formula, symmetry, case, method, remark, density of states within about 0.2 eV of the Fermi level [states/eV per atom]
intermetallic AgCu2Al, "P4mm, #99", "(110) surface plane, 6.5 Å thick", HSE06, "doubtful: the k-mesh, or the interpolation on it, may be too coarse", 0.258